First-principles data

Crystal; Symmetry; Theory; Vertex-corrected QSGW band gap [eV]; Vertex-corrected QSGW direct band gap [eV]
InI (indium(I) iodide); Cmcm; QSGW with the vertex; 1.85; 1.96